CaMn₂Bi₂ (P2₁/m) by SevenNet-l3i5 (machine-learned potential) (remark: not the ground state) => cell volume (Z = 2) 254.4 Å³
rock-salt germanium carbide (Fm-3m) by DFT (r2SCAN) => cell volume (8 atoms) 82.22 Å³
K₆Li₄Ba₅Mg₅H₃₀ (I-4) by DFT (r2SCAN) => cell volume (100 atoms) 1421 Å³
Sc2RuAl (Fm-3m) by vdW-DF3-opt1 => cell volume (16 atoms) 278.4 Å³, volume per atom 17.40 Å³
Ti₉Si₇ (I-42m) by DFT-PBEsol => cell volume (32 atoms) 466.6 Å³
tantalum carbide (P6₃/mmc) by DFT (r2SCAN) => cell volume (12 atoms) 133.1 Å³, volume per atom 11.09 Å³
BeZn₃S₄ (P-43m) by PET-MAD-S 1.6 (machine-learned potential) => cell volume 145.4 Å³, number of formula units Z 1
Cu₈Ge₃ (C2/m) by DFT (r2SCAN) => cell volume (Z = 2) 276.5 Å³
NaLiSbNbS6 (R3) by MACE-MPA-0 (machine-learned potential) => cell volume (hexagonal axes) 737.2 Å³, number of atoms in the cell 30
RbFe2O4 (I-4) by DFT (r2SCAN) => cell volume (Z = 2) 244.0 Å³
Hg2SSe (P-4m2) by PET-OMat-S+D3(BJ) (machine-learned potential) => cell volume 110.8 Å³, number of formula units Z 1, volume per atom 27.69 Å³
LuAP (R-3c) by DFT-PBEsol => cell volume (hexagonal axes) 296.3 Å³, number of formula units Z 6
ScRhPtSn (I-4m2) by r²SCAN+rVV10 => cell volume (8 atoms) 134.1 Å³, volume per atom 16.76 Å³
CoNiGa₂ (P4/mmm) by DFT (r2SCAN) => cell volume (Z = 1) 47.32 Å³
Fr₃Bi₂Cl₉ (P-3m1) by r²SCAN+rVV10 => cell volume (Z = 1) 472.6 Å³, volume per atom 33.76 Å³
CsLi₂SeCl (I4mm) by PET-OMAD-S (machine-learned potential) => cell volume (Z = 2) 248.7 Å³, volume per atom 24.87 Å³
BaRu2Ga5 (Immm) by hybrid DFT (HSE06) => cell volume (16 atoms) 337.3 Å³
rock-salt lead selenide by DFT-PBEsol => cell volume 227.3 Å³, number of atoms in the cell 8, volume per atom 28.41 Å³
YAlSi (I4₁md) by DFT (LDA) => cell volume 231.8 Å³, number of atoms in the cell 12, volume per atom 19.32 Å³
Zr₂NiSi₂ (Immm) by DFT (r2SCAN) => cell volume 159.4 Å³, number of formula units Z 2
InB₃Sb₄ (P-43m) by PET-MAD-S 1.6 (machine-learned potential) => cell volume 175.3 Å³, number of atoms in the cell 8, volume per atom 21.91 Å³
CoCuSn₆ (R-3) by DFT-PBEsol => cell volume (hexagonal axes, Z = 3) 541.5 Å³
tetragonal strontium hafnate (I4/mcm) by PET-OMat-S (machine-learned potential) => cell volume (Z = 4) 277.9 Å³
B2 TiPt (Pm-3m) by MACE-MPA-0 (machine-learned potential) => cell volume (2 atoms) 32.26 Å³